First-principles data

cubic Pt2Ce in Fd-3m
functional: LDA
cell volume V: 438.2 Å³
number of formula units Z: 8
volume per atom: 18.26 Å³

CsCl-type RhMg in Pm-3m
functional: GGA-PBE
unit cell volume (Z = 1): 30.37 Å³